Cu2CdGeTeS3 in Cm by DFT (r2SCAN) => hole effective mass along the b axis 0.34 m₀, hole effective mass at 7° from the c* axis 1.1 m₀, mh* (7° from a) 5.1 m₀
Rb₂AgNp₃O₁₂ in R3̄m by DFT (r2SCAN) => ab-plane hole mass 8.8 m₀, mh* along c 11 m₀
Ba₂BiV₂O₇(PO₄) in P2₁/c by DFT (r2SCAN) => effective hole mass along a direction tilted 2° from the c axis 8.4 m₀, hole effective mass along the b axis 10 m₀
BaIn₂SnBr₆ in R3 by r²SCAN+rVV10 => ab-plane hole mass 1.8 m₀, mh* along c 2.3 m₀
Rb2GeOSe2 in P-1 by r²SCAN+rVV10 => hole effective mass at 21° from the normal to the ac plane 1.2 m₀, mh* (17° from a) 5.0 m₀, hole effective mass at 16° from the c* axis 7.2 m₀
β-LaSc3(BO3)4 in R32 by DFT (r2SCAN) => ab-plane hole mass 1.9 m₀, mh* along c 2.6 m₀
Mg₃NpN₄ in I4/mmm by DFT (r2SCAN) => ab-plane hole mass 6.8 m₀, mh* along c 0.74 m₀
NaZn₃F₇ in C2/c by DFT (r2SCAN) => effective hole mass along a direction tilted 6° from the c axis 0.88 m₀, mh at 6° to the (100) plane normal 3.0 m₀, hole effective mass along the b axis 4.5 m₀
cadmium(II) telluride (CdTe) in I4/m by r²SCAN+rVV10 => ab-plane hole mass 2.0 m₀, mh* along c 0.21 m₀ [experimental value: CdTe (F-43m): hole mass 0.72 m_e; CdTe (zincblende, F-43m): hole mass 0.66 m_e (77 K)]
LiNO₂·H₂O in P2₁/c by r²SCAN+rVV10 => out-of-plane hole effective mass (⊥ ab) 3.6 m₀, hole effective mass along the a axis 14 m₀, hole effective mass along the b axis 29 m₀
BaSrS2 in P4/nmm by r²SCAN+rVV10 => ab-plane hole mass 0.84 m₀, mh* along c 1.2 m₀
C14H18O4 in P21 by r²SCAN+rVV10 => effective hole mass along a direction tilted 14° from the c axis 3.9 m₀, hole effective mass along the b axis 12 m₀, mh at 14° to the (100) plane normal 16 m₀